Calculations on trigonal Y2C (P-3m1) with r2SCAN+rVV10 yield a number of electrons per f.u. not assigned to any atom of 0.10.